C2H8N2 [P21/c], at 4 GPa
functional: HSE06+D3
longest distance from C to its first shell of neighbours: 1.092 Å
change in volume: -16.65 %